DFT results

Q: What does r2SCAN give for BaMgMn2O6 in P-31m?
A: The cell volume V (10 atoms) is 133.6 Å³ and the volume per atom is 13.36 Å³.